| crystal | space group | method | remark | result |
|---|---|---|---|---|
| PtGeS | R3m | r²SCAN | - | cell volume (hexagonal axes, 9 atoms) 172.4 Å³; volume per atom 19.16 Å³ |
| BiEu3Hf4O14 | #166 | r²SCAN | - | volume of the conventional unit cell (hexagonal axes) 892.3 Å³; number of formula units Z 3 |
| GeIrLaN | #129 | GGA-PBEsol | - | unit cell volume 137.1 Å³; number of atoms in the cell 8; volume per atom 17.14 Å³ |
| N8TaZr7 | #194 | r²SCAN | - | unit cell volume 379.5 Å³; number of formula units Z 2 |
| LiO2Ta | #160 | r²SCAN | - | conventional cell volume (hexagonal axes) 115.0 Å³; number of atoms in the cell 12 |
| CsLaS2 | #160 | vdW-DF-C09 | - | cell volume V (hexagonal axes, 12 atoms) 378.6 Å³ |
| Al3Sr2Zn | #8 | r²SCAN | - | unit-cell volume (12 atoms) 295.9 Å³ |
| CsNaTe3V | #63 | r²SCAN+rVV10 | - | cell volume (24 atoms) 875.0 Å³ |
| calcium peroxide | #140 | r²SCAN | - | conventional cell volume (12 atoms) 136.9 Å³ |
| CaLiP | #189 | r²SCAN | - | unit cell volume 174.4 Å³; number of atoms in the cell 9 |
| rock-salt niobium(IV) carbide | #225 | r²SCAN | - | unit cell volume (Z = 4) 90.00 Å³ |
| alpha-quartz BeF2 | P3121 | r²SCAN | - | volume of the conventional unit cell 97.47 Å³; number of formula units Z 3 |
| half-Heusler niobium iron antimonide | - | PET-OMat-S (machine-learned potential) | - | cell volume 211.8 Å³; number of formula units Z 4 |
| Al2GeTe | I-42d | r²SCAN | - | unit cell volume 427.4 Å³; number of formula units Z 4; volume per atom 26.71 Å³ |
| FeFr2O4Tl | #82 | r²SCAN+U | - | conventional cell volume (16 atoms) 338.9 Å³ |
| Fe3Mn3P2Sb | #174 | GGA-PBEsol | - | volume of the unit cell (9 atoms) 110.3 Å³; volume per atom 12.25 Å³ |
| CSi7 | R3 | LDA | doubtful: the cells may differ in a second way, such as a distortion that only some of them made, so their differences needn't come from the stated change | cell volume V (hexagonal axes) 357.9 Å³; number of atoms in the cell 24 |
| NiAl6TiO12 | R-3 | r²SCANh | - | unit cell volume (hexagonal axes) 1060 Å³; number of formula units Z 6; volume per atom 8.830 Å³ |
| As6In7N | #160 | GGA-PBEsol | - | cell volume V (hexagonal axes) 1105 Å³; number of atoms in the cell 42 |
| CuAu-ordered InGaSb2 | P-4m2 | LAK | - | conventional cell volume 136.6 Å³; number of formula units Z 1 |
| BaO8Sr | #5 | vdW-DF2 | - | unit cell volume (20 atoms) 285.6 Å³ |
| La2SbTe | #160 | PET-MAD-S 1.6 (machine-learned potential) | - | unit cell volume (hexagonal axes) 421.2 Å³; number of formula units Z 3 |
| AgSrScTe3 | Cmcm | r²SCAN+rVV10 | - | volume of the unit cell 691.0 Å³; number of atoms in the cell 24; volume per atom 28.79 Å³ |
| α-AgVO3 | C2/c | GGA-PBEsol | - | unit cell volume 572.8 Å³; number of atoms in the cell 40; volume per atom 14.32 Å³ |
| BiO6Pb2Ta | #148 | GGA-PBEsol | - | unit cell volume (hexagonal axes) 446.4 Å³; number of formula units Z 3; volume per atom 14.88 Å³ |
| ε-titanium monoxide | - | MACE-MPA-0 (machine-learned potential) | - | unit cell volume 61.82 Å³; number of formula units Z 3 |
| Li4(BH4)Cl3 | P31c | r²SCAN | - | conventional cell volume (24 atoms) 338.6 Å³ |
| KPt2S3 | #166 | r²SCAN+rVV10 | - | unit cell volume (hexagonal axes) 810.0 Å³; number of atoms in the cell 36 |
| Zr5Se4 | I4/m | GGA-PBEsol | - | unit cell volume (Z = 2) 385.7 Å³ |
| La2Ti3O9 | P63/m | r²SCAN | - | volume of the unit cell 441.6 Å³; number of formula units Z 2 |
| Sr4GaSn3 | Pmm2 | r²SCAN | - | unit cell volume 272.1 Å³; number of formula units Z 1 |
| GaLa4NSb | #63 | r²SCAN+rVV10 | - | cell volume 800.5 Å³; number of atoms in the cell 28 |